monoclinic Cs2TaI4Cl2 (space group C2/m, no. 12) by r2SCAN+rVV10 shifted to the HSE06 gap → calculated absorption threshold measured from the band-gap energy 0.12 eV, direct absorption edge (α = 10 μm⁻¹) 2.53 eV, direct-transition absorption coefficient α(589 nm) 0.065 per μm, theoretical maximum power conversion efficiency of a 0.5 μm thick solar cell from direct absorption 11.9 %
rhombohedral BiScS3 (space group R3c, no. 161) by r2SCAN shifted to the HSE06 gap+SOC → calculated absorption threshold measured from the band-gap energy 0.04 eV, direct absorption edge (α = 10 μm⁻¹) 2.43 eV, direct-transition absorption coefficient α(589 nm) 3.7 per μm, theoretical maximum power conversion efficiency of a 0.5 μm thick solar cell from direct absorption 25.3 %
triclinic IrSi3As2 (space group P1, no. 1) by r2SCAN shifted to the HSE06 gap → calculated absorption threshold measured from the band-gap energy 0.55 eV, direct absorption edge (α = 10 μm⁻¹) 1.81 eV, direct-transition absorption coefficient α(589 nm) 26 per μm, theoretical maximum power conversion efficiency of a 0.5 μm thick solar cell from direct absorption 17.7 %
monoclinic Sr3CeTh2N6 (space group C2/m, no. 12) by r2SCAN shifted to the HSE06 gap → calculated absorption threshold measured from the band-gap energy 0.09 eV, direct absorption edge (α = 10 μm⁻¹) 2.40 eV, direct-transition absorption coefficient α(589 nm) 3.2 per μm, theoretical maximum power conversion efficiency of a 0.5 μm thick solar cell from direct absorption 20.8 %
triclinic Nb2OTe4Cl10 (space group P-1, no. 2) by r2SCAN+rVV10 shifted to the HSE06 gap → calculated absorption threshold measured from the band-gap energy 0.16 eV, direct absorption edge (α = 10 μm⁻¹) 1.70 eV, theoretical maximum power conversion efficiency of a 0.5 μm thick solar cell from direct absorption 26.3 %
Na2NpSnSe4 (space group P2/m) by r2SCAN+rVV10 shifted to the HSE06 gap → calculated absorption threshold measured from the band-gap energy 0.07 eV, direct-transition absorption coefficient α(589 nm) 7.8 per μm, theoretical maximum power conversion efficiency of a 0.5 μm thick solar cell from direct absorption 27.2 %
CaYV2O6 (space group P21) by r2SCAN+U shifted to the HSE06 gap → calculated absorption threshold measured from the band-gap energy 0.09 eV, direct absorption edge (α = 10 μm⁻¹) 2.07 eV, theoretical maximum power conversion efficiency of a 0.5 μm thick solar cell from direct absorption 19.5 %
Ag2HgI4 (space group I-4) by r2SCAN shifted to the HSE06 gap+SOC → calculated absorption threshold measured from the band-gap energy 0.05 eV, direct absorption edge (α = 10 μm⁻¹) 2.84 eV, direct-transition absorption coefficient α(589 nm) 2.4 per μm, theoretical maximum power conversion efficiency of a 0.5 μm thick solar cell from direct absorption 21.9 %
C6H18HgMnN4Sb2Se5 (space group P-1) by r2SCAN+rVV10 shifted to the HSE06 gap → calculated absorption threshold measured from the band-gap energy 0.00 eV, direct absorption edge (α = 10 μm⁻¹) 2.62 eV, direct-transition absorption coefficient α(589 nm) 0.00 per μm, theoretical maximum power conversion efficiency of a 0.5 μm thick solar cell from direct absorption 19.6 %
tetragonal Li4TcH5 (space group I4/m, no. 87) by r2SCAN shifted to the HSE06 gap → calculated absorption threshold measured from the band-gap energy 0.35 eV, direct absorption edge (α = 10 μm⁻¹) 2.94 eV, direct-transition absorption coefficient α(589 nm) 0.00 per μm, theoretical maximum power conversion efficiency of a 0.5 μm thick solar cell from direct absorption 12.1 %
tetragonal CsRb2Au3 (space group P4/mmm, no. 123) by r2SCAN shifted to the HSE06 gap → calculated absorption threshold measured from the band-gap energy 1.20 eV, direct absorption edge (α = 10 μm⁻¹) 2.19 eV, direct-transition absorption coefficient α(589 nm) 5.6 per μm, theoretical maximum power conversion efficiency of a 0.5 μm thick solar cell from direct absorption 5.2 %
CaCuN (space group Cmcm) by r2SCAN shifted to the HSE06 gap → calculated absorption threshold measured from the band-gap energy 0.11 eV, direct absorption edge (α = 10 μm⁻¹) 1.50 eV, theoretical maximum power conversion efficiency of a 0.5 μm thick solar cell from direct absorption 29.4 %